Computed values

Formula & Space group & Method & Result \\
\hline
NiN$_2$S$_2$ & No. 12 & r²SCAN+rVV10 shifted to the HSE06 gap & n$_a$(589 nm) 3.53; index of refraction for b-polarized light (589 nm) 3.53; RI (λ = 589 nm, ⊥ ab plane) 2.89 \\
AgFe$_2$GaTe$_4$ & No. 121 & HSE & theoretical direct gap E$_g$^dir 2.07 eV \\
orthorhombic Cu$_2$SnTe$_3$(010)/orthorhombic GeS(100) stack & - & r²SCAN+rVV10 & minimum distance across the interface d$_{min}$ 2.61 Å; interface dipole potential 0.19 eV \\
Sc$_2$GeP & No. 63 & r²SCAN & D(E$_F$) 0.32 per eV per atom \\